First-principles data

With r²SCAN+rVV10, we obtain for amorphous In74Si26 oxide (remark: a learned potential made the glass) a vibrational entropy at 300 K of 2.42 k_B per atom and a zero-point energy of 72.8 meV/atom.

Calculations on LiO8 (R-3m) with r²SCAN+rVV10 yield a vibrational entropy (50 K) of 21.6 J/(mol K), a vibrational entropy (100 K) of 75.6 J/(mol K), a vibrational entropy (200 K) of 171.0 J/(mol K), a vibrational entropy (298 K) of 238.5 J/(mol K), a vibrational entropy (600 K) of 371.7 J/(mol K) and a vibrational entropy (1000 K) of 477.9 J/(mol K).

With PBEsol+DMFT, we obtain for CsCl-type rhodium aluminide (RhAl) an electronic heat capacity coefficient γ of 1.176 mJ/(mol K²).

With PBEsol+DMFT, we obtain for AlRh2Mg (P4/mmm) an electronic heat capacity coefficient γ of 3.032 mJ/(mol K²).

With r2SCAN, we obtain for PdRhNi3 (P-1) an energy above hull of 43 meV/atom, a cohesive energy of 4.66 eV/atom, a states at Fermi level of 1.05 per eV per atom, an unenhanced Sommerfeld coefficient of 12.40 mJ/(mol K²) and a density of 10.43 g/cm³.

Calculations on SnRu (Cmmm) with PBEsol+DMFT yield an electronic heat capacity coefficient γ of 11.618 mJ/(mol K²).

With r2SCAN, we obtain for CoCr3Ti2 (R-3m) an energy above hull of 163 meV/atom, a cohesive energy of 4.07 eV/atom, a states at Fermi level of 0.79 per eV per atom, an unenhanced Sommerfeld coefficient of 11.16 mJ/(mol K²) and a density of 6.45 g/cm³.

With r2SCAN, we obtain for Ga2La5 (Ibam) an energy above hull of 40 meV/atom, a cohesive energy of 4.01 eV/atom, a states at Fermi level of 1.00 per eV per atom, an unenhanced Sommerfeld coefficient of 16.59 mJ/(mol K²) and a density of 6.51 g/cm³.

With r2SCAN, we obtain for Ga2ZnRhCa (I-4m2) an energy above hull of 75 meV/atom, a cohesive energy of 3.47 eV/atom, a states at Fermi level of 0.50 per eV per atom, an unenhanced Sommerfeld coefficient of 5.90 mJ/(mol K²) and a density of 6.33 g/cm³.

With r2SCAN, we obtain for Be2Pt3Ce (P6/mmm) an energy above hull of 0.0 meV/atom, a cohesive energy of 5.77 eV/atom, a states at Fermi level of 0.41 per eV per atom, an unenhanced Sommerfeld coefficient of 5.82 mJ/(mol K²), a density of 13.36 g/cm³ and a formation energy with spin-orbit coupling of -0.989 eV/atom.

With r2SCAN, we obtain for MgSc3O (Pm-3m) a vibrational entropy (50 K) of 4.5 J/(mol K), a vibrational entropy (100 K) of 27.0 J/(mol K), a vibrational entropy (200 K) of 80.5 J/(mol K), a vibrational entropy (298 K) of 122.5 J/(mol K), a vibrational entropy (600 K) of 204.0 J/(mol K) and a vibrational entropy (1000 K) of 266.5 J/(mol K).

Calculations on LaPd2B2C (I4/mmm) with r²SCAN, harmonic, at constant volume yield a harmonic heat capacity at 298 K by r2SCAN of 120.0 J/(mol K).